DFT results

## NbRh [Pmma], Fe substituting for Rh (site 1 of 2), 1 in 12
DFT (r2SCAN) results
substitution energy E_sub: 1.78 eV

## Sr₃VN₃ [Cmcm, No. 63]
DFT (r2SCAN) results
EFG tensor eigenvalue V_zz for V: 13.1 ×10²¹ V/m²
quadrupole asymmetry parameter for vanadium: 0.53
magnitude of the V quadrupole coupling constant: 16.4 MHz
highest nuclear quadrupole resonance frequency of vanadium: 3.42 MHz

## Cs2UBr4F2 [C2/m]
r²SCAN+U results
electron DOS mass m_de: 24 mₑ
effective conduction band density of states (300 K): 3e+21 cm⁻³
energy separation to the next conduction band of the same spin: 0.00 eV
ΔE from CBM to opposite-spin CBM: 0.64 eV
hole effective mass: 6.8 mₑ
density-of-states mass m_d* for holes: 3.2 mₑ

## Sc₂MnNbO₇ [Cm, No. 8]
TPSS results
remark: doubtful: it includes the strain energy of another functional's geometry
formation energy per atom: -2.77 eV per atom

## SnPbGe4S2Te4 [Cm], -1.5% biaxial strain in the (001) plane
PET-OMAD-S (machine-learned potential) results
volume: 25.5 Å³ per atom

## Ti₂RhNiAg₂Al₂ [P4mm, No. 99]
DFT (PBEsol) results
volume: 14.9 Å³ per atom

## CaSnI₄ [P2/m, No. 10]
r²SCAN+rVV10 results
monolayer electron affinity: 3.33 eV
monolayer thickness between outermost atomic centers: 3.63 Å
single-layer strain on separation from the parent crystal: 0.0 %
interlayer spacing in the crystal: 6.97 Å
shortest interlayer contact distance d_min: 4.23 Å

## IrCo, (010) film, about 8 Å thick ({0001} on the underlying hexagonal axes)
PBEsol+DMFT results
maximum PM-phase persistent d-shell moment: 0.796 μB
maximum equal-time d-shell moment: 1.661 μB
quasiparticle mass enhancement: 1.764

## Ni₄PdIn [F4̄3m, No. 216]
DFT (r2SCAN) results
400–700 nm absorption cross section per volume of a sphere in water in the small-particle limit: 19 μm²/μm³
700–1350 nm absorption cross section per volume of a sphere in water in the small-particle limit: 4.6 μm²/μm³

## Mg2ZnN2 [Ibam]
DFT (r2SCAN) results
formation energy per atom: -0.58 eV per atom

## LiMnCrF₆ [P3̄1c, No. 163]
r²SCAN+U results
Curie temperature: 5.2 K
T_MF: 7.4 K
θ_CW: 6.5 K
magnon energy bandwidth: 1.9 meV
spin-wave stiffness constant D: 2.5 meV Å²
A_exch: 0.08 pJ/m
experiment: LiMnCrF6 (LiMnGaF6 type, trigonal, P321): Curie-Weiss temperature -8 K (90 to 473 K); LiMnCrF6 (P321): Curie temperature 23 K

## Nd2GeO5 [P21/c]
r²SCAN shifted to the HSE06 gap results
remark: 4f levels left out
photon energy hν at the 1 per micron onset of direct absorption: 5.76 eV
computed offset of the absorption onset above the band gap: 0.07 eV
photon energy hν at the 10 per micron onset of direct absorption: 6.46 eV
α at 589 nm (direct transitions only): 0.00 per μm
limiting efficiency of a 0.5-micrometre-thick solar cell based on the direct absorption spectrum: 0.0 %